BaCoNiP2 [I-4m2]
functional: r²SCAN
barium 5d density of states at the Fermi energy per eV per barium atom: 0.45
cobalt 3d density of states at the Fermi energy per eV per cobalt atom: 0.91
nickel 3d density of states at the Fermi energy per eV per nickel atom: 0.63
phosphorus 3p density of states at the Fermi energy per eV per phosphorus atom: 0.43

Ca3CuIn3Si2 [P-62m]
functional: r²SCAN
λ at the reflectance dip: 400 nm
dip reflectivity R_dip: 52 %